{"compound": "hexagonal La3WO6(BO3)", "space_group": "P63, hexagonal", "method": "r²SCAN", "specific isochoric heat capacity cv at T = 298 K [J/(g K)]": 0.342}
{"compound": "monoclinic barium calcium indium arsenide (Ba2CaIn2As4)", "space_group": "C2/m, monoclinic", "method": "r2SCAN+rVV10", "specific isochoric heat capacity cv at T = 298 K [J/(g K)]": 0.257}
{"compound": "monoclinic Mn2NbO3(PO4)", "space_group": "Cm, monoclinic", "method": "r2SCAN+U", "specific isochoric heat capacity cv at T = 298 K [J/(g K)]": 0.569}
{"compound": "monoclinic titanium vanadium oxide (Ti4V2O9)", "space_group": "Cc, monoclinic", "method": "r2SCAN+U", "specific isochoric heat capacity cv at T = 298 K [J/(g K)]": 0.650}
{"compound": "rhombohedral ZnSnF6 (zinc hexafluorostannate)", "space_group": "R-3, rhombohedral", "method": "r²SCAN", "specific isochoric heat capacity cv at T = 298 K [J/(g K)]": 0.560}
{"compound": "Mg2SnVO6", "space_group": "P1", "method": "r2SCAN+U", "specific isochoric heat capacity cv at T = 298 K [J/(g K)]": 0.586}
{"compound": "monoclinic Cu2SO4 (copper(I) sulfate)", "space_group": "C2/c, monoclinic", "method": "r²SCAN", "specific isochoric heat capacity cv at T = 298 K [J/(g K)]": 0.549}
{"compound": "monoclinic strontium hafnium telluride (SrHfTe3)", "space_group": "C2/m, monoclinic", "method": "r2SCAN+rVV10", "specific isochoric heat capacity cv at T = 298 K [J/(g K)]": 0.188}
{"compound": "monoclinic manganese palladium oxide (Mn2Pd3O8)", "space_group": "C2/m, monoclinic", "method": "r2SCAN+U", "specific isochoric heat capacity cv at T = 298 K [J/(g K)]": 0.438}
{"compound": "monoclinic yttrium indium aluminum sulfide (YIn2AlS6)", "space_group": "C2/c, monoclinic", "method": "r2SCAN+rVV10", "specific isochoric heat capacity cv at T = 298 K [J/(g K)]": 0.416}
{"compound": "ThTi2O6", "space_group": "C2/m", "method": "r²SCAN", "specific isochoric heat capacity cv at T = 298 K [J/(g K)]": 0.403}
{"compound": "orthorhombic BaFe3(PO4)3", "space_group": "Imma, orthorhombic", "method": "r2SCAN+U", "specific isochoric heat capacity cv at T = 298 K [J/(g K)]": 0.545}
{"compound": "BiSeBr", "space_group": "Pnma", "method": "r2SCAN+rVV10", "specific isochoric heat capacity cv at T = 298 K [J/(g K)]": 0.198}
{"compound": "monoclinic LiHoP4O12 (lithium holmium tetraphosphate)", "space_group": "C2/c, monoclinic", "method": "r²SCAN", "specific isochoric heat capacity cv at T = 298 K [J/(g K)]": 0.573}
{"compound": "tetragonal zirconium tin oxide (ZrSnO4)", "space_group": "I-4m2, tetragonal", "method": "r²SCAN", "specific isochoric heat capacity cv at T = 298 K [J/(g K)]": 0.412}
{"compound": "tetragonal potassium copper oxide (KCuO)", "space_group": "I4/mmm, tetragonal", "method": "r²SCAN", "specific isochoric heat capacity cv at T = 298 K [J/(g K)]": 0.546}
{"compound": "La3MnGaS7", "space_group": "P63", "method": "r²SCAN", "specific isochoric heat capacity cv at T = 298 K [J/(g K)]": 0.361}
{"compound": "orthorhombic nickel titanium oxide (NiTi2O5)", "space_group": "Cmcm, orthorhombic", "method": "r2SCAN+U", "specific isochoric heat capacity cv at T = 298 K [J/(g K)]": 0.637}
{"compound": "RbNb2PS10", "space_group": "Pc", "method": "r²SCAN", "specific isochoric heat capacity cv at T = 298 K [J/(g K)]": 0.481}
{"compound": "triclinic CuAlCOCl4", "space_group": "P-1, triclinic", "method": "r2SCAN+rVV10", "specific isochoric heat capacity cv at T = 298 K [J/(g K)]": 0.656}
{"compound": "BiCdSe2Br", "space_group": "Pnma", "method": "r2SCAN+rVV10", "specific isochoric heat capacity cv at T = 298 K [J/(g K)]": 0.217}
{"compound": "CrSbS", "space_group": "P213", "method": "r²SCAN", "specific isochoric heat capacity cv at T = 298 K [J/(g K)]": 0.334}
{"compound": "monoclinic KNdGeS4", "space_group": "P21, monoclinic", "method": "r2SCAN+rVV10", "specific isochoric heat capacity cv at T = 298 K [J/(g K)]": 0.415}
{"compound": "hexagonal samarium iron aluminum sulfide (Sm3FeAlS7)", "space_group": "P63, hexagonal", "method": "r²SCAN", "specific isochoric heat capacity cv at T = 298 K [J/(g K)]": 0.358}
{"compound": "clinopyroxene NaInGe2O6", "method": "r²SCAN", "specific isochoric heat capacity cv at T = 298 K [J/(g K)]": 0.494}
{"compound": "cubic Ga4SbAs3", "space_group": "P-43m, cubic", "method": "r2SCAN+rVV10", "specific isochoric heat capacity cv at T = 298 K [J/(g K)]": 0.298}
{"compound": "CaCr2O7", "space_group": "P21", "method": "r²SCAN", "specific isochoric heat capacity cv at T = 298 K [J/(g K)]": 0.699}
{"compound": "NaCoPO4", "space_group": "P21/c", "method": "r2SCAN+U", "specific isochoric heat capacity cv at T = 298 K [J/(g K)]": 0.687}
{"compound": "AgScSe2", "space_group": "P212121", "method": "r²SCAN", "specific isochoric heat capacity cv at T = 298 K [J/(g K)]": 0.308}
{"compound": "YMnAlS4", "space_group": "Imma", "method": "r²SCAN", "specific isochoric heat capacity cv at T = 298 K [J/(g K)]": 0.526}
{"compound": "orthorhombic barium gadolinium copper telluride (BaGdCuTe3)", "space_group": "Cmcm, orthorhombic", "method": "r2SCAN+rVV10", "specific isochoric heat capacity cv at T = 298 K [J/(g K)]": 0.198}
{"compound": "monoclinic K3VO3S", "space_group": "P21/m, monoclinic", "method": "r²SCAN", "specific isochoric heat capacity cv at T = 298 K [J/(g K)]": 0.676}